{"formula": "Gd12Al16Si3O48", "sg": "R3", "xc": "HSE06 hybrid DFT", "computed smallest direct band-gap energy E_g,dir [eV]": 5.29}
{"formula": "pyroxene-type GaBiO3", "xc": "HSE06 hybrid DFT", "computed smallest direct band-gap energy E_g,dir [eV]": 3.17, "computed electronic band gap E_g with SOC included [eV]": 2.91}